At the r2SCAN+rVV10 level, tetragonal Tl₂HgBr₄ (space group P4/mmm, tetragonal) shows a unit cell volume (Z = 1) of 214.1 Å³.
At the r2SCAN+rVV10 level, (NH4)2PO2NH2S (space group P-1) shows a volume of the conventional unit cell of 317.6 Å³ and a number of atoms in the cell of 34.
At the DFT (PBEsol) level, TaTe4 (space group P4/mcc) shows a cell volume V (10 atoms) of 287.8 Å³ and a volume per atom of 28.78 Å³.
According to SCAN, BeZnSn2As4 (space group I-42m) has a unit cell volume of 378.1 Å³ and a number of formula units Z of 2.
At the GFN1-xTB (tight binding) level, tetragonal In₃PAs₂ (space group I-4m2, tetragonal) shows a conventional cell volume (Z = 2) of 330.4 Å³.
According to DFT (r2SCAN), CsIrP4O12 (space group P21) has a volume of the unit cell of 517.0 Å³ and a number of atoms in the cell of 36.
At the rev-vdW-DF2 level, Lu4N2Se3 (space group C2/m) shows a unit-cell volume of 383.9 Å³ and a number of formula units Z of 2.
According to r2SCAN+U, monoclinic Y₂Ni₂O₅ (space group P2/m, monoclinic) has a cell volume V of 210.6 Å³ and a number of formula units Z of 2.
At the DFT (r2SCAN) level, Hf3SnS8 (space group R-3m) (remark: doubtful) shows a unit cell volume (hexagonal axes) of 837.1 Å³ and a number of atoms in the cell of 36.
According to DFT (r2SCAN), hafnium zirconate (space group P-4m2, tetragonal) has a unit cell volume of 67.20 Å³ and a number of atoms in the cell of 6.
At the MS2 level, tetragonal lanthanum oxide bromide (space group P4/nmm, tetragonal) shows a conventional cell volume (Z = 2) of 129.1 Å³.
At the hybrid DFT (HSE06) level, trigonal MgHg₂Cd₃S₃Te₃ (space group P31m, trigonal) shows a volume of the conventional unit cell of 358.5 Å³ and a number of formula units Z of 1.
At the PET-OMat-S (machine-learned potential) level, orthorhombic LuScB₄ (space group Pmmm, orthorhombic) shows a unit cell volume (Z = 1) of 64.15 Å³.
According to PET-OMAD-S (machine-learned potential), tetragonal MgPb₂S₂Se (space group I4mm, tetragonal) has a unit cell volume of 293.9 Å³ and a number of formula units Z of 2.
At the DFT (PBEsol) level, trigonal CoPd₂Ni (space group P3m1, trigonal) shows a unit cell volume (4 atoms) of 50.90 Å³.
According to DFT (r2SCAN), tetragonal Ag₄Au₅In (space group P4/mmm, tetragonal) has a cell volume of 180.6 Å³ and a number of formula units Z of 1.
At the DFT (PBEsol) level, PbSnO2Se (space group P4/mmm) shows a conventional cell volume of 90.26 Å³, a number of atoms in the cell of 5 and a volume per atom of 18.05 Å³.
At the DFT (r2SCAN) level, orthorhombic K₂V₂O₅ (space group Pbam, orthorhombic) shows a cell volume (Z = 2) of 274.9 Å³.
At the DFT (PBE) level, cubic PbLaNi₂S₆ (space group Fm-3m, cubic) shows a unit-cell volume (40 atoms) of 768.5 Å³.
At the r2SCAN+rVV10 level, orthorhombic ZnGa₂As₂ (space group Pmn2₁, orthorhombic) shows a cell volume V (80 atoms) of 1678 Å³.
According to BLYP, rhombohedral CdInSbS (space group R3m, rhombohedral) has a cell volume V (hexagonal axes) of 398.9 Å³ and a number of atoms in the cell of 12.
According to DFT (PBEsol), tetragonal Ti₂NbPd (space group P4/mmm, tetragonal) has a cell volume V (4 atoms) of 63.78 Å³.
At the MACE-MPA-0 (machine-learned potential) level, rhombohedral indium metal (space group R-3m, rhombohedral) shows a unit cell volume (hexagonal axes) of 246.1 Å³ and a number of atoms in the cell of 9.
According to rev-vdW-DF2, orthorhombic silicon(IV) sulfide (space group Ibam, orthorhombic) has a unit-cell volume of 288.7 Å³ and a number of formula units Z of 4.
At the DFT (r2SCAN) level, AgGa2AsS2 (space group I-4m2) shows a cell volume V (12 atoms) of 264.5 Å³.
According to DFT (r2SCAN), orthorhombic Sr₃Ag₄Sb₄ (space group Immm, orthorhombic) has a unit cell volume (22 atoms) of 581.2 Å³.
According to EAM (force field), tetragonal Ti₃MoCo₂ (space group P4/mmm, tetragonal) has a unit cell volume of 90.70 Å³, a number of formula units Z of 1 and a volume per atom of 15.12 Å³.
At the DFT (PBEsol) level, tetragonal Y₅Sc₄Rh₄ (space group I4/m, tetragonal) shows a unit cell volume of 571.5 Å³ and a number of formula units Z of 2.
According to DFT (r2SCAN), cubic NaDyPd₆O₈ (space group Pm-3, cubic) has a cell volume of 190.2 Å³, a number of formula units Z of 1 and a volume per atom of 11.89 Å³.
According to HISS, cubic V₂NbFe (space group Fm-3m, cubic) has a conventional cell volume of 209.5 Å³ and a number of formula units Z of 4.
At the rVV10 level, Mo5S7SeTe2 (space group Cm) shows a conventional cell volume of 614.8 Å³, a number of formula units Z of 2 and a volume per atom of 20.49 Å³.
According to DFT (PBEsol), orthorhombic BaPdS₂ (space group Cmcm, orthorhombic) has a conventional cell volume of 395.2 Å³, a number of formula units Z of 4 and a volume per atom of 24.70 Å³.